Simulation summary

| compound | symmetry | theory | field gradient Vzz (Cu) [×10²¹ V/m²] | field gradient's asymmetry (Cu) | quadrupole coupling size (Cu) [MHz] | highest NQR line (Cu) [MHz] | field gradient Vzz (N) [×10²¹ V/m²] | field gradient's asymmetry (N) |
|---|---|---|---|---|---|---|---|---|
| Mn2FeCuN | P4/mmm | r2SCAN meta-GGA | 0.07 | 0.00 | 0.358 | 0.179 | -0.67 | 0.00 |